r2SCAN+rVV10 run on Sr2Ca2BiSbO (space group I4mm) finished: electron density-of-states effective mass = 0.29 m₀, conduction-band effective DOS at room temperature = 3.9e+18 cm^-3, ΔE to next CB = 0.81 eV, mh = 0.36 m₀, m*_DOS,h = 0.91 m₀, hole effective density of states (Nv) at room temperature = 2.2e+19 cm^-3
r2SCAN+rVV10 run on RaPo (space group Fm-3m) finished: electron density-of-states effective mass = 0.95 m₀, conduction-band effective DOS at room temperature = 2.3e+19 cm^-3, ΔE to next CB = 1.41 eV, mh = 0.69 m₀, m*_DOS,h = 1.7 m₀, hole effective density of states (Nv) at room temperature = 5.7e+19 cm^-3
r2SCAN+rVV10 run on K3LiCe2S6 (space group C2/m) finished: electron density-of-states effective mass = 26 m₀, conduction-band effective DOS at room temperature = 3.3e+21 cm^-3, ΔE to next CB = 0.00 eV, mh = 3.7 m₀, m*_DOS,h = 12 m₀, hole effective density of states (Nv) at room temperature = 1e+21 cm^-3
r2SCAN run on Ag3CuS2 (space group I4_1/a) finished: electron density-of-states effective mass = 0.55 m₀, conduction-band effective DOS at room temperature = 1e+19 cm^-3, ΔE to next CB = 0.00 eV, mh = 1.3 m₀, m*_DOS,h = 5.9 m₀, hole effective density of states (Nv) at room temperature = 3.6e+20 cm^-3
r2SCAN+rVV10 run on Li2TlVSe4 (space group I-42m) finished: electron density-of-states effective mass = 1.9 m₀, conduction-band effective DOS at room temperature = 6.4e+19 cm^-3, ΔE to next CB = 0.31 eV, mh = 0.52 m₀, m*_DOS,h = 2.1 m₀, hole effective density of states (Nv) at room temperature = 7.8e+19 cm^-3
r2SCAN+rVV10 run on Cd7ZnTe8 (space group F-43m) finished: electron density-of-states effective mass = 0.098 m₀, conduction-band effective DOS at room temperature = 7.7e+17 cm^-3, ΔE to next CB = 0.84 eV, mh = 0.59 m₀, m*_DOS,h = 1.8 m₀, hole effective density of states (Nv) at room temperature = 5.9e+19 cm^-3
r2SCAN+rVV10 run on C9H17NO6 (space group P21) finished: electron density-of-states effective mass = 9.0 m₀, conduction-band effective DOS at room temperature = 6.8e+20 cm^-3, ΔE to next CB = 0.00 eV, mh = 7.7 m₀, m*_DOS,h = 10 m₀, hole effective density of states (Nv) at room temperature = 8.3e+20 cm^-3
r2SCAN+U+rVV10 run on CaMnSnBr6 (space group P-31c) finished: electron density-of-states effective mass = 1.1 m₀, conduction-band effective DOS at room temperature = 2.9e+19 cm^-3, energy of the next same-spin conduction band above the lowest conduction band = 0.23 eV, mh = 1.3 m₀, m*_DOS,h = 2.3 m₀, hole effective density of states (Nv) at room temperature = 8.7e+19 cm^-3
r2SCAN+rVV10 run on C6H26N4O10S2 (space group P-1) finished: electron density-of-states effective mass = 1.4 m₀, conduction-band effective DOS at room temperature = 4.2e+19 cm^-3, ΔE to next CB = 0.81 eV, mh = 35 m₀, m*_DOS,h = 22 m₀, hole effective density of states (Nv) at room temperature = 2.6e+21 cm^-3
r2SCAN+U+rVV10 run on CoPaI6 (space group P-31m) finished: electron density-of-states effective mass = 9.1 m₀, conduction-band effective DOS at room temperature = 6.9e+20 cm^-3, energy of the next same-spin conduction band above the lowest conduction band = 0.04 eV, mh = 14 m₀, m*_DOS,h = 9.6 m₀, hole effective density of states (Nv) at room temperature = 7.4e+20 cm^-3
r2SCAN+rVV10 run on Cs2LiNbS4 (space group P-1) finished: electron density-of-states effective mass = 2.4 m₀, conduction-band effective DOS at room temperature = 9.2e+19 cm^-3, ΔE to next CB = 0.04 eV, mh = 1.8 m₀, m*_DOS,h = 4.2 m₀, hole effective density of states (Nv) at room temperature = 2.2e+20 cm^-3
r2SCAN run on GaVO4 (space group Pnc2) finished: electron density-of-states effective mass = 13 m₀, conduction-band effective DOS at room temperature = 1.1e+21 cm^-3, ΔE to next CB = 0.00 eV, mh = 3.8 m₀, m*_DOS,h = 8.3 m₀, hole effective density of states (Nv) at room temperature = 6e+20 cm^-3